1. BaMoO$_{4}$ (P2$_{1}$/m): HSE06 volume of the conventional unit cell 212.7 Å³, number of formula units Z 2
2. GeSi2O6 (C222): MACE-MPA-0 (machine-learned potential) volume of the conventional unit cell (Z = 2) 267.0 Å³, volume per atom 14.83 Å³
3. Fe$_{2}$LaP$_{2}$ (I4/mmm): PBE volume of the conventional unit cell 160.4 Å³, number of formula units Z 2
4. KBa2Bi3O9 (P-3m1): HSE06 volume of the conventional unit cell 237.8 Å³, number of atoms in the cell 15
5. Rb2CdNiF6 (Fm-3m): r2SCAN (remark: not the ground state) volume of the conventional unit cell 606.1 Å³, number of atoms in the cell 40
6. BaSb$_{2}$V (I4/mmm): PBEsol volume of the conventional unit cell (Z = 4) 451.8 Å³, volume per atom 28.24 Å³
7. Co$_{2}$NaO$_{4}$ (R-3m): r2SCAN volume of the conventional unit cell (hexagonal axes, Z = 6) 446.9 Å³
8. AgAuPtZn (P4mm): r2SCAN volume of the conventional unit cell (4 atoms) 63.22 Å³
9. Ag$_{4}$Ga$_{4}$Sc$_{3}$Zr (C2/m): PET-OMat-S (machine-learned potential) volume of the conventional unit cell (24 atoms) 449.1 Å³
10. AsITa (P3m1): LDA volume of the conventional unit cell 68.00 Å³, number of formula units Z 1
11. As$_{2}$BFe$_{2}$Mn$_{2}$ (I4/m): r2SCAN volume of the conventional unit cell (Z = 4) 352.8 Å³
12. N$_{4}$NbTaV$_{2}$ (Pmm2): HSE12s volume of the conventional unit cell 75.87 Å³, number of formula units Z 1
13. TiCuSi (Pnma): r2SCAN volume of the conventional unit cell (12 atoms) 163.1 Å³
14. NpO$_{5}$RbTi (C2/c): r2SCAN+U volume of the conventional unit cell 542.7 Å³, number of atoms in the cell 32
15. AcLaSe$_{4}$Tl$_{2}$ (P2/m): PBEsol volume of the conventional unit cell 254.9 Å³, number of atoms in the cell 8
16. Al$_{3}$GaLa$_{4}$ (C2/m): PET-OMAD-S (machine-learned potential) volume of the conventional unit cell 399.7 Å³, number of formula units Z 2
17. CoFeLa$_{2}$Si$_{2}$ (P-4m2): PBE volume of the conventional unit cell (6 atoms) 120.2 Å³
18. As$_{2}$Hf$_{2}$Mn (Cm): SevenNet-l3i5 (machine-learned potential) volume of the conventional unit cell 351.8 Å³, number of atoms in the cell 20, volume per atom 17.59 Å³
19. CdSiN2 (R-3m): r2SCAN volume of the conventional unit cell (hexagonal axes, 12 atoms) 186.8 Å³
20. As$_{3}$Cd$_{4}$K (R-3m): PBE volume of the conventional unit cell (hexagonal axes, 24 atoms) 656.6 Å³
21. 1T-CrTe$_{2}$: rev-vdW-DF2 volume of the conventional unit cell (3 atoms) 75.60 Å³
22. C$_{2}$Hf$_{3}$N$_{3}$SiZr$_{3}$ (Cm): PET-OMAD-S (machine-learned potential) volume of the conventional unit cell 314.6 Å³, number of atoms in the cell 24, volume per atom 13.11 Å³
23. Cd2NiO2(BO3) (Pbam): r2SCAN+U volume of the conventional unit cell (Z = 4) 397.8 Å³
24. Ba2YReO6 (Fm-3m): r2SCAN volume of the conventional unit cell (40 atoms) 589.6 Å³
25. BeNaP (P-6m2): PBEsol volume of the conventional unit cell 51.57 Å³, number of formula units Z 1
26. Ca$_{2}$F$_{6}$Zn (Immm): PBEsol volume of the conventional unit cell (Z = 2) 221.0 Å³
27. ScTaO4 (C2/m): r2SCAN volume of the conventional unit cell (24 atoms) 328.1 Å³, volume per atom 13.67 Å³
28. Sc3B4Sb (P-6m2): r2SCAN volume of the conventional unit cell (Z = 1) 104.0 Å³
29. BiO$_{3}$Sc (R3m): SevenNet-0 (machine-learned potential) volume of the conventional unit cell (hexagonal axes, Z = 3) 226.0 Å³
30. AlInN$_{2}$ (P-6m2): SCAN volume of the conventional unit cell 50.24 Å³, number of formula units Z 1
31. Br$_{6}$C$_{6}$ (P2$_{1}$/c): HSE06+D3(BJ) volume of the conventional unit cell 500.2 Å³, number of formula units Z 2
32. BGa$_{2}$In$_{3}$N$_{6}$ (P3m1): PBE volume of the conventional unit cell (12 atoms) 155.6 Å³